Simulation summary

r2SCAN, from the optical spectrum run on calcium hafnium nitride (CaHf2N3) in P-3m1, No. 164 finished: conduction-electron plasma energy = 4.58 eV
r2SCAN, from the optical spectrum run on magnesium zirconium nitride (MgZr2N3) in C2/c, No. 15 finished: conduction-electron plasma energy = 4.87 eV